compound & symmetry & theory & DD-r²SCANH E$_g$(min. direct) − E$_g$(fundamental) [eV] \\
\hline
BaAl$_2$Sb$_2$O$_7$ & R32, no. 155 & DD-r²SCANH with spin-orbit coupling & 0.36 \\